Within HSE06 + spin-orbit coupling, mobile electrons in vacancy-ordered double perovskite cesium hexabromoplatinate(IV) is found to have a S (300 K, doping 1e+18 cm⁻³) of -508 μV/K, a S (300 K, doping 1e+19 cm⁻³) of -312 μV/K, a S (300 K, doping 1e+20 cm⁻³) of -135 μV/K and a S (300 K, doping 1e+21 cm⁻³) of -34 μV/K.
C15H13Br3N2O3 (space group P-1) was studied in r²SCAN+rVV10, where its nitrogen 2p occupation number per atom equals 3.3, its mean energy of the filled nitrogen 2p states measured from the valence band edge equals -5.69 eV, its bromine 4p occupation number per atom equals 5.0 and its mean energy of the filled bromine 4p states measured from the valence band edge equals -2.67 eV.
Within r²SCAN+U, Rb2MnV2O7 (space group P42/mnm) is found to have an energy above the convex hull of 0.0 meV per atom and a ρ of 3.34 g/cm3.
Interstitial H in InAlSb2 (space group I-42d) was studied in HSE06, where its ε(+/−) − Ev equals 0.66 eV and its Ec − ε(+/−) equals 0.66 eV.
NSbTi3 (space group C2/m) was studied in r2SCAN, where its titanium 3d occupation number per atom equals 2.8, its occupied Ti 3d band centre relative to EF equals -2.21 eV, its antimony 5s occupation number per atom equals 1.6, its occupied Sb 5s band centre relative to EF equals -10.44 eV, its antimony 5p occupation number per atom equals 3.7 and its occupied Sb 5p band centre relative to EF equals -4.03 eV.
Within r²SCAN+D3(BJ), C8H7Cl4N2O2 (space group P21/m) (at 1.5 GPa) is found to have a longest H–neighbour distance in the first coordination sphere of 1.090 Å and a change in cell volume of -6.987 %.
Pnma Pt3Ge2(100) on Fm-3m Cu(110) was studied in r²SCAN+rVV10, where its interface separation energy equals 3.59 J m⁻², its minimum distance across the interface d_min equals 2.55 Å and its interfacial contact potential equals 0.518 eV.
the AgSeY2 (111) surface (space group Cmcm) was studied in r2SCAN, where its work function equals 3.16 eV.